Computed values

1. Li₄W₅Ta in Cmmm: r2SCAN+D3(BJ) (remark: doubtful: the cell and its end members may not have kept one structure) energy of mixing from Ta3Li2 and W3Li2 in the I4/mmm structure 42.29 meV/atom